DFT results

At the r2SCAN level, Sr2LaPtO6 (space group P21/c) (at 300 K) shows a third- to second-order force ratio F_3/F_2 in percent at classical thermal displacements of 15, a four-phonon percentage of the total scattering rate of heat-carrying phonons of 8 and a percentage contribution of tunneling to thermal conductivity of 16. At the r2SCAN level, monoclinic Zn₂HfO₄ (space group C2/m, monoclinic) (evaluated at temperature T = 600 K) shows a third- to second-order force ratio F_3/F_2 in percent at classical thermal displacements of 25, a four-phonon percentage of the total scattering rate of heat-carrying phonons of 15 and a percentage contribution of tunneling to thermal conductivity of 7.